Computed values

At the r²SCAN level, HfNb2Mn (Immm) shows an E_above_hull of 115 meV per atom, an atomisation energy per atom of 5.57 eV atom⁻¹, a density of states at the Fermi level of 0.71 per eV per atom, a bare Sommerfeld coefficient of 6.72 mJ/(mol K²), a density ρ of 10.3 g/cm3 and an energy of formation including the spin-orbit interaction of 0.037 eV atom⁻¹. According to r²SCAN, Pa2ZnSi3 (P-6m2) has an E_above_hull of 0.0 meV per atom, an atomisation energy per atom of 5.18 eV atom⁻¹, a density of states at the Fermi level of 1.00 per eV per atom, a bare Sommerfeld coefficient of 14.10 mJ/(mol K²), a density ρ of 8.96 g/cm3 and an energy of formation including the spin-orbit interaction of -0.499 eV atom⁻¹. According to r²SCAN, BaCa2LaAu (P4/mmm) has an E_above_hull of 83 meV per atom, an atomisation energy per atom of 3.03 eV atom⁻¹, a density of states at the Fermi level of 1.05 per eV per atom, a bare Sommerfeld coefficient of 12.35 mJ/(mol K²), a density ρ of 4.42 g/cm3 and an energy of formation including the spin-orbit interaction of -0.325 eV atom⁻¹. According to r²SCAN, Mg2ZrTi (P4mm) has an E_above_hull of 36 meV per atom, an atomisation energy per atom of 3.43 eV atom⁻¹, a density of states at the Fermi level of 0.54 per eV per atom, a bare Sommerfeld coefficient of 5.12 mJ/(mol K²) and a density ρ of 3.65 g/cm3. At the r2SCAN+rVV10 level, Bi4As3 (R-3m) shows an E_above_hull of 112 meV per atom, an atomisation energy per atom of 2.69 eV atom⁻¹, a density of states at the Fermi level of 0.48 per eV per atom, a bare Sommerfeld coefficient of 7.91 mJ/(mol K²), a density ρ of 9.10 g/cm3 and an energy of formation including the spin-orbit interaction of 0.095 eV atom⁻¹. At the r²SCAN level, Ta4CoSi (I422) shows an E_above_hull of 0.0 meV per atom, an atomisation energy per atom of 7.30 eV atom⁻¹, a density of states at the Fermi level of 0.77 per eV per atom, a bare Sommerfeld coefficient of 10.98 mJ/(mol K²), a density ρ of 14.29 g/cm3 and an energy of formation including the spin-orbit interaction of -0.444 eV atom⁻¹. According to r²SCAN, LaPtCu (P6_3/mmc) has an E_above_hull of 36 meV per atom, an atomisation energy per atom of 5.31 eV atom⁻¹, a density of states at the Fermi level of 0.59 per eV per atom, a bare Sommerfeld coefficient of 4.20 mJ/(mol K²), a density ρ of 10.22 g/cm3 and an energy of formation including the spin-orbit interaction of -0.790 eV atom⁻¹. At the r²SCAN level, Nd2Ni2Cd (P4/mbm) shows an E_above_hull of 21 meV per atom, a density of states at the Fermi level of 0.63 per eV per atom, a bare Sommerfeld coefficient of 7.40 mJ/(mol K²) and a density ρ of 8.06 g/cm3. According to r2SCAN+rVV10, K3Cu2Br2Cl5 (I4/mmm) has an E_above_hull of 5 meV per atom, an atomisation energy per atom of 3.17 eV atom⁻¹, a density of states at the Fermi level of 0.21 per eV per atom, a bare Sommerfeld coefficient of 6.0 mJ/(mol K²) and a density ρ of 3.31 g/cm3. At the r²SCAN level, V2SiC (P63/mmc) shows an E_above_hull of 41 meV per atom, an atomisation energy per atom of 5.99 eV atom⁻¹, a density of states at the Fermi level of 0.48 per eV per atom, a bare Sommerfeld coefficient of 4.56 mJ/(mol K²) and a density ρ of 5.27 g/cm3. At the r²SCAN level, EuPtSb (Pnma) shows an E_above_hull of 0.0 meV per atom, an atomisation energy per atom of 4.60 eV atom⁻¹, a density of states at the Fermi level of 0.76 per eV per atom, a bare Sommerfeld coefficient of 5.34 mJ/(mol K²), a density ρ of 11.1 g/cm3 and an energy of formation including the spin-orbit interaction of -1.120 eV atom⁻¹. According to r²SCAN, Zr4CoZn3 (P4/mmm) has an E_above_hull of 12 meV per atom, an atomisation energy per atom of 4.30 eV atom⁻¹, a density of states at the Fermi level of 0.50 per eV per atom, a bare Sommerfeld coefficient of 9.36 mJ/(mol K²) and a density ρ of 7.18 g/cm3. At the r²SCAN level, BaCoIrP2 (I-4m2) shows an E_above_hull of 28 meV per atom, an atomisation energy per atom of 5.04 eV atom⁻¹, a density of states at the Fermi level of 0.56 per eV per atom, a bare Sommerfeld coefficient of 6.55 mJ/(mol K²), a density ρ of 7.95 g/cm3 and an energy of formation including the spin-orbit interaction of -0.901 eV atom⁻¹. According to r²SCAN, Mg5Pd4Al (P4/mmm) has an E_above_hull of 94 meV per atom, an atomisation energy per atom of 3.44 eV atom⁻¹, a density of states at the Fermi level of 0.31 per eV per atom, a bare Sommerfeld coefficient of 7.4 mJ/(mol K²) and a density ρ of 5.86 g/cm3. At the r²SCAN level, Sr11Ga4Sn3 (Fm-3m) shows an E_above_hull of 16 meV per atom, an atomisation energy per atom of 2.86 eV atom⁻¹, a density of states at the Fermi level of 0.41 per eV per atom, a bare Sommerfeld coefficient of 17.3 mJ/(mol K²), a density ρ of 4.16 g/cm3 and an energy of formation including the spin-orbit interaction of -0.591 eV atom⁻¹. According to r²SCAN, Er2ReC2 (Pnma) (remark: 4f levels left out) has an E_above_hull of 0.0 meV per atom, a density of states at the Fermi level of 0.36 per eV per atom, a bare Sommerfeld coefficient of 4.20 mJ/(mol K²), a density ρ of 11.31 g/cm3 and an energy of formation including the spin-orbit interaction of -0.588 eV atom⁻¹. According to r²SCAN, La4N2BrCl (P-6m2) has an E_above_hull of 0.0 meV per atom, an atomisation energy per atom of 5.26 eV atom⁻¹, a density of states at the Fermi level of 0.21 per eV per atom, a bare Sommerfeld coefficient of 4.00 mJ/(mol K²) and a density ρ of 6.39 g/cm3. According to r²SCAN, Cr5Ir (P4/mmm) has an E_above_hull of 100 meV per atom, an atomisation energy per atom of 4.08 eV atom⁻¹, a density of states at the Fermi level of 0.75 per eV per atom, a bare Sommerfeld coefficient of 10.56 mJ/(mol K²), a density ρ of 9.51 g/cm3 and an energy of formation including the spin-orbit interaction of 0.016 eV atom⁻¹. According to r²SCAN, VGa3 (I4/mmm) has an E_above_hull of 74 meV per atom, an atomisation energy per atom of 3.49 eV atom⁻¹, a density of states at the Fermi level of 0.19 per eV per atom, a bare Sommerfeld coefficient of 1.76 mJ/(mol K²) and a density ρ of 7.51 g/cm3. According to r²SCAN, SrPt2As2 (P4/nmm) has an E_above_hull of 81 meV per atom, an atomisation energy per atom of 4.62 eV atom⁻¹, a density of states at the Fermi level of 0.61 per eV per atom, a bare Sommerfeld coefficient of 7.20 mJ/(mol K²), a density ρ of 10.4 g/cm3 and an energy of formation including the spin-orbit interaction of -0.819 eV atom⁻¹. According to r²SCAN, Fe2Pd3 (Cmcm) has an E_above_hull of 32 meV per atom, an atomisation energy per atom of 4.44 eV atom⁻¹, a density of states at the Fermi level of 0.52 per eV per atom, a bare Sommerfeld coefficient of 6.15 mJ/(mol K²) and a density ρ of 10.1 g/cm3. At the r²SCAN level, iron disilicide (FeSi2) (P4/mmm) shows an E_above_hull of 71 meV per atom, an atomisation energy per atom of 4.88 eV atom⁻¹, a density of states at the Fermi level of 0.30 per eV per atom, a bare Sommerfeld coefficient of 2.13 mJ/(mol K²) and a density ρ of 5.06 g/cm3. Experiment gives it a density of 4.75 g/cm³ (tetragonal). According to r²SCAN, BaCu5Si2 (Immm) has an E_above_hull of 89 meV per atom, an atomisation energy per atom of 3.99 eV atom⁻¹, a density of states at the Fermi level of 0.29 per eV per atom, a bare Sommerfeld coefficient of 5.52 mJ/(mol K²) and a density ρ of 6.13 g/cm3. According to r2SCAN+rVV10, In3Se2S2 (C2/m) has an E_above_hull of 100 meV per atom, an atomisation energy per atom of 3.40 eV atom⁻¹, a density of states at the Fermi level of 0.17 per eV per atom, a bare Sommerfeld coefficient of 2.80 mJ/(mol K²) and a density ρ of 4.85 g/cm3. At the r²SCAN level, Ti4TaRh3 (P4/mmm) shows an E_above_hull of 42 meV per atom, an atomisation energy per atom of 6.00 eV atom⁻¹, a density of states at the Fermi level of 0.97 per eV per atom, a bare Sommerfeld coefficient of 18.24 mJ/(mol K²), a density ρ of 9.20 g/cm3 and an energy of formation including the spin-orbit interaction of -0.624 eV atom⁻¹. At the r²SCAN level, RhGaAl2 (Cmcm) shows an E_above_hull of 81 meV per atom, an atomisation energy per atom of 4.44 eV atom⁻¹, a density of states at the Fermi level of 0.28 per eV per atom, a bare Sommerfeld coefficient of 2.60 mJ/(mol K²) and a density ρ of 6.23 g/cm3. According to r²SCAN, Y2MgCu (P4/mmm) has an E_above_hull of 24 meV per atom, an atomisation energy per atom of 3.61 eV atom⁻¹, a density of states at the Fermi level of 0.64 per eV per atom, a bare Sommerfeld coefficient of 6.08 mJ/(mol K²) and a density ρ of 4.51 g/cm3. At the r²SCAN level, CaLa2Pt4Ge3 (P-4m2) shows an E_above_hull of 113 meV per atom, an atomisation energy per atom of 5.43 eV atom⁻¹, a density of states at the Fermi level of 0.54 per eV per atom, a bare Sommerfeld coefficient of 12.6 mJ/(mol K²), a density ρ of 10.53 g/cm3 and an energy of formation including the spin-orbit interaction of -0.972 eV atom⁻¹. According to r²SCAN, Sc6MnGa2 (P-62m) has an E_above_hull of 34 meV per atom, an atomisation energy per atom of 4.03 eV atom⁻¹, a density of states at the Fermi level of 0.64 per eV per atom, a bare Sommerfeld coefficient of 13.59 mJ/(mol K²) and a density ρ of 4.05 g/cm3. According to r²SCAN, La2Ni2Sn3 (Cmcm) has an E_above_hull of 92 meV per atom, an atomisation energy per atom of 4.44 eV atom⁻¹, a density of states at the Fermi level of 0.47 per eV per atom, a bare Sommerfeld coefficient of 7.77 mJ/(mol K²), a density ρ of 7.60 g/cm3 and an energy of formation including the spin-orbit interaction of -0.592 eV atom⁻¹. According to r²SCAN, LaAgAl4 (C2/m) has an E_above_hull of 87 meV per atom, an atomisation energy per atom of 3.83 eV atom⁻¹, a density of states at the Fermi level of 0.32 per eV per atom, a bare Sommerfeld coefficient of 4.50 mJ/(mol K²) and a density ρ of 4.80 g/cm3. At the r²SCAN level, LaEuPd4P4 (P4/mmm) shows an E_above_hull of 11 meV per atom, an atomisation energy per atom of 4.64 eV atom⁻¹, a density of states at the Fermi level of 0.45 per eV per atom, a bare Sommerfeld coefficient of 10.6 mJ/(mol K²) and a density ρ of 8.03 g/cm3.